First-principles data

Crystal; Symmetry; System; Method; Computed VBM–CBM gap [eV]
Cu2Ga2Sn; P-3m1; -; SG4; 0.00
BaLa2In2Se7; Pbam, no. 55; geometry: r2SCAN-rVV10; r²SCANh; 1.68
AgSb6Te10; R-3m, no. 166; -; r²SCAN+rVV10; 0.00
Sb5Ga3As8; Pmm2, no. 25; -; r²SCAN+D3(BJ); 0.00
Mg3FeSi2O8; P2_1/c, no. 14; -; HSE; 3.98
pyrochlore lutetium digermanate; -; -; HSE; 5.20
Y2Zn6Ga; P-3m1; -; HISS; 0.00
Mg2ZnO3; P-3m1; -; HSE; 4.97
Tl3Re2NBr10; I4/mmm, no. 139; -; HSE; 1.75
BaHfAs2O8; C2/m; at 8 GPa; DFT-LDA; 3.94
TaNi; Pm-3m; on the lattice of TaCu; HISS; 0.00
Ti3C; Immm, no. 71; -; r²SCAN; 0.00